With r2SCAN meta-GGA, we obtain for ZrCo3B (Pm-3m) an interband ε2 (3 eV) of 17 and an interband ε2 (5 eV) of 8.8.